DFT results

1. Al2La2S in C2/m: HISS calculated band gap E_g 0.0 eV